First-principles data

r2SCAN-L predicts that RhScZn2 (space group I4/mmm, No. 139) has a V/N of 15.4 A^3/atom.

GGA-PBEsol gives F6FePt (space group P-31c, No. 163) ((0001)-layered antiferromagnetic order) a unit-cell parameter a of 4.945 Å, a c lattice constant of 9.280 Å, a density of 6.167 g/cc and an average nearest-neighbor distance of 1.970 Å.

r2SCAN+rVV10 gives C4H6NO5Rh (space group P21/c, No. 14) a C 2p electron count per atom (filled states) of 2.5, an occupied C 2p band centre relative to the VBM of -5.98 eV, an O 2p electron count per atom (filled states) of 4.5 and an occupied O 2p band centre relative to the VBM of -5.42 eV.

HSE predicts that BeSeO4·4H2O (space group Cmce, No. 64) has a theoretical band gap of 6.34 eV.

r²SCAN predicts that SrMgGe (space group Pnma) (at 300 K) has a lattice contribution to the thermal conductivity along a within one grain of size 100 nm of 2.3 W/mK, a κ_L ∥ b (within one 100 nm grain) of 2.7 W/mK and a phonon thermal conductivity in the c direction inside one 100 nm grain of 2.1 W/mK.

HSE gives arsenic triselenide (As2Se3) (space group P21/m, No. 11) a theoretical band gap of 0.90 eV. Experimentally, As2Se3 (amorphous) has an optical gap of 1.8 eV (approximate).

HSE06 + SOC predicts that n-type carriers in strontium gallium tantalate (Sr2GaTaO6) (space group I4/m, No. 87) has a Seebeck coefficient α for a doping density of 1e+18/cm³ at 600 K of -706 uV/K, a Seebeck coefficient α for a doping density of 1e+19/cm³ at 600 K of -509 uV/K, a Seebeck coefficient α for a doping density of 1e+20/cm³ at 600 K of -316 uV/K and a Seebeck coefficient α for a doping density of 1e+21/cm³ at 600 K of -153 uV/K.

SevenNet-l3i5 (machine-learned potential) gives BaIrO4Sr (space group Cmcm, No. 63) a V/N of 15.1 A^3/atom.

r²SCAN predicts that B2O9P2Rb2 (space group P-1, No. 2) has a formation energy per atom of -2.50 eV atom⁻¹.

r2SCAN+U predicts that MgO10P2V2 (space group C2/m, No. 12) has a minimum P–O interatomic distance of 1.52 Å, a minimum V–O interatomic distance of 1.61 Å and a minimum Mg–O interatomic distance of 2.07 Å.

r2SCAN with HSE06 band edges predicts that the V_Zn defect in Cu2O14Sr9Zn4 (space group C2/m, No. 12) (Wyckoff position 4i (0.39, 0, 0.8), at the chemical potential limit that most favours the defect) (remark: further charges may be stable) has a ΔH_f (E_F = E_VBM + E_g/2) of 2.29 eV.

GGA-PBEsol gives C2GaNb4 (space group R-3m, No. 166) (uniaxial strain ε = -2% along [11-20]) a theoretical band gap of 0.00 eV.